We ran DFT-r2SCAN on ZrScGe [P4/nmm] (remark: metallic, and in good metals electrons carry most of the heat) and found that its electronic thermal conductivity LσT at room temperature (Wiedemann–Franz) is 16 W/(m·K), its Pugh's ratio B/G is 1.91, its speed of longitudinal sound waves is 5.40 km s⁻¹, its shear wave velocity is 3.00 km s⁻¹, its mean sound velocity v<sub>m</sub> is 3.34 km s⁻¹, its Θ<sub>D</sub> is 361 K and its κ<sub>min</sub> is 0.84 W/(m·K).